Computed values

PBEsol predicts that PtFeCo5Ni (space group Immm) has a unit-cell volume (16 atoms) of 179.0 Å³.

r2SCAN+U gives VP2O7 (space group Cc) a unit-cell volume (40 atoms) of 476.8 Å³ and a volume per atom of 11.92 Å³.

PET-OMat-S (machine-learned potential) gives Pb2MgS2Se (space group P-3m1) a unit-cell volume of 148.4 Å³ and a number of formula units Z of 1.

r2SCAN+SOC predicts that NbMoGe2Si2 (space group Amm2) has a unit-cell volume (Z = 2) of 177.7 Å³.

r2SCAN gives Ir4Pt4Cu3Ni3 (space group P1) a unit-cell volume of 186.1 Å³, a number of formula units Z of 1 and a volume per atom of 13.29 Å³.

r2SCAN+SOC predicts that Ag6CdIn (space group P4/mmm) has a unit-cell volume (Z = 1) of 144.9 Å³.

PET-OMAD-S (machine-learned potential) predicts that ordered Sn0.875Ge0.125 (space group I-42m) has a unit-cell volume of 412.5 Å³ and a number of atoms in the cell of 16.

r2SCAN gives Lu2WO6 (space group P2/c) a unit-cell volume (Z = 4) of 429.1 Å³ and a volume per atom of 11.92 Å³.

PBEsol predicts that Co2ZnSn4 (space group R-3m) has a unit-cell volume (hexagonal axes) of 393.0 Å³, a number of atoms in the cell of 21 and a volume per atom of 18.72 Å³.

PBE gives ordered Sc0.75In0.25N (space group Pm-3m) a unit-cell volume (8 atoms) of 95.55 Å³.

PBEsol predicts that Pt3Ni4 (space group R-3m) has a unit-cell volume (hexagonal axes, 21 atoms) of 267.6 Å³.

r2SCAN predicts that Hf6FeAs2 (space group P-62m) has a unit-cell volume of 168.8 Å³ and a number of atoms in the cell of 9.

r2SCAN predicts that TbNi4Cd (space group F-43m) has a unit-cell volume (24 atoms) of 338.2 Å³.

PET-OMAD-S+D3(BJ) (machine-learned potential) gives Ba2HfZrO6 (space group Fm-3m) a unit-cell volume (40 atoms) of 568.7 Å³.

r2SCAN predicts that Ca2TiPt7P3 (space group I-4m2) has a unit-cell volume (26 atoms) of 437.6 Å³.

GFN1-xTB (tight binding) predicts that In4As3Sb (space group I-42m) has a unit-cell volume of 474.6 Å³ and a number of formula units Z of 2.

PBEsol predicts that half-Heusler LiMgP (space group F-43m) has a unit-cell volume of 213.9 Å³ and a number of formula units Z of 4.

PBEsol gives Mn2Co3CuNi2 (space group Fmmm) a unit-cell volume (Z = 4) of 339.7 Å³ and a volume per atom of 10.62 Å³.

TM gives Mg2Pd5Ag3Au2 (space group Cm) a unit-cell volume of 379.2 Å³, a number of formula units Z of 2 and a volume per atom of 15.80 Å³.

PET-MAD-S 1.6 (machine-learned potential) predicts that LaIrSi3 (space group I4mm) has a unit-cell volume of 180.7 Å³, a number of atoms in the cell of 10 and a volume per atom of 18.07 Å³.

r2SCAN+rVV10 gives C8H8OSe2 (space group P-1) a unit-cell volume (38 atoms) of 406.0 Å³ and a volume per atom of 10.69 Å³.

RPBE+D3 gives SiC (space group Cm) a unit-cell volume of 127.3 Å³, a number of formula units Z of 6 and a volume per atom of 10.60 Å³.

PBEsol predicts that Ge2ZrTiO6 (space group Pmm2) has a unit-cell volume of 130.7 Å³ and a number of formula units Z of 1.

PBEsol gives TiVTa2C4 (space group P2/m) a unit-cell volume (8 atoms) of 81.32 Å³.

r2SCAN+rVV10 gives RbKNaAlH2F4 (space group P4_2/mmc) a unit-cell volume of 268.0 Å³ and a number of atoms in the cell of 20.

r2SCAN+rVV10 predicts that SnSbTe3 (space group P2_1/m) has a unit-cell volume (Z = 2) of 324.0 Å³ and a volume per atom of 32.40 Å³.

HSE06 gives Ti4CoCu3 (space group I4mm) a unit-cell volume (16 atoms) of 223.0 Å³.

PET-OMAD-S (machine-learned potential) predicts that CdS (space group P63/mmc) has a unit-cell volume of 80.13 Å³ and a number of atoms in the cell of 4.

PBE+D3(BJ) gives CuBi2 (space group I4/mmm) a unit-cell volume of 143.6 Å³ and a number of formula units Z of 2.

rVV10 gives MnTe2S6 (space group C2/m) a unit-cell volume (18 atoms) of 419.8 Å³.

vdW-DF2 predicts that ReSTe (space group P6_3mc) (remark: doubtful: it relaxed to a cell whose proportions differ from the given one's by over 8%) has a unit-cell volume of 149.1 Å³ and a number of formula units Z of 2.

PBEsol gives SnCd2HgS4 (space group I-4) a unit-cell volume of 427.8 Å³, a number of formula units Z of 2 and a volume per atom of 26.74 Å³.